| Formula | Symmetry | Theory | Result |
|---|---|---|---|
| hcp Cd | P63/mmc | MACE-MPA-0 (machine-learned potential) | unit cell volume (2 atoms) 45.99 Å³ |
| BaIn4GeSi2 | P4/mmm | r2SCAN meta-GGA | unit cell volume (8 atoms) 209.0 Å³ |
| N-Nb2O5 | C2/m | HSE06 hybrid DFT | unit cell volume 1567 Å³; number of formula units Z 16 |
| Nb5Cr | Cmmm | GGA-PBEsol | unit cell volume 198.0 Å³; number of formula units Z 2; volume per atom 16.50 Å³ |
| L10 MnGa | P4/mmm | SevenNet-0 (machine-learned potential) | unit cell volume 26.95 Å³; number of formula units Z 1 |
| ScBi2SbSe6 | Cm | PET-MAD-S 1.6+D3(BJ) (machine-learned potential) | unit cell volume (Z = 2) 544.4 Å³; volume per atom 27.22 Å³ |
| Zn8GaAl6 | P-3 | r2SCAN meta-GGA | unit cell volume 241.3 Å³; number of atoms in the cell 15 |
| Sn2Zn2SeTe3 | P3m1 | r2SCAN+rVV10 | unit cell volume 277.5 Å³; number of atoms in the cell 8 |
| brannerite-type CdV2O6 | C2/m | AM05 | unit cell volume (18 atoms) 212.3 Å³ |
| CsK(ClO4)2 | R-3m | r2SCAN meta-GGA | unit cell volume (hexagonal axes) 617.8 Å³; number of formula units Z 3 |
| Mg4SnS5 | Immm | HSE06 hybrid DFT | unit cell volume (Z = 2) 382.6 Å³ |
| LiMnPO4 | I-4 | revPBE | unit cell volume 186.5 Å³; number of atoms in the cell 14 |
| Hf2S3Se | P-3m1 | MACE-MPA-0+D3(BJ) (machine-learned potential) | unit cell volume (12 atoms) 265.8 Å³ |
| CaLaNi | Cmcm | r2SCAN+rVV10 | unit cell volume (12 atoms) 347.7 Å³ |
| CoAl | Cm | GGA-PBEsol | unit cell volume 140.6 Å³; number of formula units Z 6; volume per atom 11.72 Å³ |
| Al4N2PAs | P3m1 | PET-OMat-S (machine-learned potential) | unit cell volume (8 atoms) 125.0 Å³ |